OFR2 run on hcp Lu finished: bulk modulus K = 50 GPa; vs experimental value: bulk modulus 47.6 GPa (hcp, 300 K)
r²SCAN run on Ni6TaTi in P-6m2, #187 finished: bulk modulus K = 230 GPa